{"formula": "Fe₂RhCu", "sg": "P4/mmm, tetragonal", "xc": "r2SCAN", "absorption of a small sphere in water (400 to 700 nm) [μm²/μm³]": 14, "absorption of a small sphere in water (700 to 1350 nm) [μm²/μm³]": 4.5}
{"formula": "ZrNb₃", "sg": "Cmcm, orthorhombic", "xc": "r2SCAN", "absorption of a small sphere in water (400 to 700 nm) [μm²/μm³]": 15, "absorption of a small sphere in water (700 to 1350 nm) [μm²/μm³]": 3.2}
{"formula": "Sc₃P₂S", "sg": "P3̄m1, trigonal", "xc": "r2SCAN", "absorption of a small sphere in water (400 to 700 nm) [μm²/μm³]": 11, "absorption of a small sphere in water (700 to 1350 nm) [μm²/μm³]": 15}
{"formula": "Y₂PtAl₆Ge₄", "sg": "R3̄m, rhombohedral", "xc": "r2SCAN", "absorption of a small sphere in water (400 to 700 nm) [μm²/μm³]": 12, "absorption of a small sphere in water (700 to 1350 nm) [μm²/μm³]": 5.7}
{"formula": "RuRh2Al3", "sg": "P4/mmm", "xc": "r2SCAN", "absorption of a small sphere in water (400 to 700 nm) [μm²/μm³]": 19, "absorption of a small sphere in water (700 to 1350 nm) [μm²/μm³]": 7.8}
{"formula": "Y₂Pt₃GaSn₄", "sg": "P4̄m2, tetragonal", "xc": "r2SCAN", "absorption of a small sphere in water (400 to 700 nm) [μm²/μm³]": 14, "absorption of a small sphere in water (700 to 1350 nm) [μm²/μm³]": 5.4}
{"formula": "VFeRuGe", "sg": "F-43m", "xc": "r2SCAN", "absorption of a small sphere in water (400 to 700 nm) [μm²/μm³]": 9.3, "absorption of a small sphere in water (700 to 1350 nm) [μm²/μm³]": 3.5}
{"formula": "RuIr₂Ga₃", "sg": "Cmmm, orthorhombic", "xc": "r2SCAN", "absorption of a small sphere in water (400 to 700 nm) [μm²/μm³]": 15, "absorption of a small sphere in water (700 to 1350 nm) [μm²/μm³]": 9.1}